Cu2OSe (space group P-6m2)
functional: MACE-MPA-0 (machine-learned potential)
unit-cell volume (Z = 1): 52.59 Å³
volume per atom: 13.15 Å³

Ag$_{3}$Au$_{5}$Ca$_{2}$In$_{4}$Mg$_{2}$ (space group #8)
functional: PET-OMat-S (machine-learned potential)
unit-cell volume: 668.7 Å³
number of atoms in the cell: 32

NbPdSi (space group #189)
functional: MACE-MPA-0 (machine-learned potential)
unit-cell volume (9 atoms): 135.0 Å³

CrPZr (space group #139)
functional: r²SCAN
unit-cell volume: 185.6 Å³
number of formula units Z: 4

C15 Co$_{2}$Zr (space group #227)
functional: r²SCAN
unit-cell volume: 335.0 Å³
number of formula units Z: 8

SSeSn$_{2}$ (space group #166)
functional: CHGNet 0.3.0 (machine-learned potential)
unit-cell volume (hexagonal axes): 316.7 Å³
number of formula units Z: 3

Sc3NiPt2 (space group P-3m1)
functional: LDA
unit-cell volume: 96.94 Å³
number of formula units Z: 1

Cl$_{4}$CsSb (space group #12)
functional: vdW-DF3-opt2
unit-cell volume (24 atoms): 722.4 Å³

Ge$_{7}$SnTe$_{4}$ (space group #8)
functional: rVV10
unit-cell volume: 724.9 Å³
number of formula units Z: 2
volume per atom: 30.21 Å³

Ge$_{3}$Sn (space group #115)
functional: PET-OMat-S (machine-learned potential)
unit-cell volume (4 atoms): 108.0 Å³
volume per atom: 27.01 Å³

CaF$_{3}$In (space group #160)
functional: r²SCAN
unit-cell volume (hexagonal axes): 263.6 Å³
number of atoms in the cell: 15

SrCuNiF6 (space group C2)
functional: MACE-MPA-0 (machine-learned potential)
unit-cell volume (18 atoms): 264.1 Å³